1. rock-salt TiN (Fm-3m): r2SCAN with the coupling to phonons Sommerfeld coefficient γ in r2SCAN 3.36 mJ/(mol K²); vs lab value: Sommerfeld coefficient = 2.5 mJ/(mol K²) (low-temperature specific heat)